{"formula": "RuCu2Ga3", "sg": "Cmmm", "xc": "PBE", "unit cell volume [Å³]": 195.2, "number of formula units Z": 2}
{"formula": "AsTeI", "sg": "C2/m", "xc": "r2SCAN+rVV10", "unit cell volume [Å³]": 383.2, "number of formula units Z": 4}
{"formula": "CuSbS3", "sg": "P2_1/c", "xc": "HSE06", "unit cell volume (Z = 4) [Å³]": 475.0}
{"formula": "TaAl5", "sg": "P4/mmm", "xc": "r2SCAN", "volume of the unit cell [Å³]": 96.91, "number of atoms in the cell": 6, "volume per atom [Å³]": 16.15}
{"formula": "BiAuNiSn", "sg": "P3m1", "xc": "LDA", "conventional cell volume [Å³]": 80.05, "number of formula units Z": 1, "volume per atom [Å³]": 20.01}
{"formula": "CsCl-type CoAl", "xc": "r2SCAN", "cell volume [Å³]": 22.45, "number of atoms in the cell": 2, "volume per atom [Å³]": 11.23}
{"formula": "CsLaNb2O7", "sg": "P4/mmm", "xc": "r2SCAN", "volume of the unit cell [Å³]": 172.9, "number of atoms in the cell": 11}
{"formula": "RuAgGaAl", "sg": "F-43m", "xc": "OFR2", "cell volume [Å³]": 229.8, "number of formula units Z": 4}
{"formula": "CaGa2", "sg": "P6_3/mmc", "xc": "LDA", "conventional cell volume [Å³]": 117.3, "number of atoms in the cell": 6}
{"formula": "SrMg9Ga3", "sg": "C2/m", "xc": "r2SCAN", "volume of the unit cell [Å³]": 574.9, "number of atoms in the cell": 26}
{"formula": "V5Ge3C", "sg": "P6_3/mcm", "xc": "r2SCAN", "unit cell volume [Å³]": 228.6, "number of formula units Z": 2}
{"formula": "BaCa2Cu2Al2", "sg": "R-3m", "xc": "PBEsol", "cell volume (hexagonal axes) [Å³]": 559.2, "number of atoms in the cell": 21}
{"formula": "CaTe2O5", "sg": "C2/c", "xc": "MS1", "unit cell volume [Å³]": 544.9, "number of atoms in the cell": 32, "volume per atom [Å³]": 17.03}
{"formula": "TaSbO5", "sg": "Pm", "xc": "PBE", "unit cell volume (Z = 1) [Å³]": 98.93}
{"formula": "Pd3Au3In2", "sg": "Pmmm", "xc": "r2SCAN", "unit cell volume [Å³]": 136.2, "number of formula units Z": 1}
{"formula": "PtAu", "sg": "P4/nmm", "xc": "LDA", "unit cell volume (Z = 2) [Å³]": 63.07}
{"formula": "Na4VTeO6", "sg": "P-1", "xc": "PBE+U", "conventional cell volume [Å³]": 295.9, "number of atoms in the cell": 24}
{"formula": "TiNb2B6", "sg": "R-3m", "xc": "PBEsol", "cell volume V (hexagonal axes, 27 atoms) [Å³]": 239.2, "volume per atom [Å³]": 8.861}
{"formula": "Co3GeSi5", "sg": "Cmce", "xc": "r2SCAN", "volume of the conventional unit cell (72 atoms) [Å³]": 915.1, "volume per atom [Å³]": 12.71}
{"formula": "CsCl-type CsBr", "xc": "r2SCAN", "unit cell volume [Å³]": 80.92, "number of atoms in the cell": 2, "volume per atom [Å³]": 40.46}
{"formula": "delafossite CuScO2", "sg": "R-3m", "xc": "r2SCAN", "unit cell volume (hexagonal axes, Z = 3) [Å³]": 154.3}
{"formula": "VMo3Ni2B4", "sg": "Amm2", "xc": "r2SCAN", "cell volume V [Å³]": 200.6, "number of formula units Z": 2}
{"formula": "BaCa2Zn", "sg": "P4/mmm", "xc": "MACE-MPA-0 (machine-learned potential)", "cell volume V (Z = 1) [Å³]": 149.9}
{"formula": "GeBi2Te4", "sg": "I-4m2", "xc": "PBEsol", "unit-cell volume [Å³]": 451.6, "number of formula units Z": 2}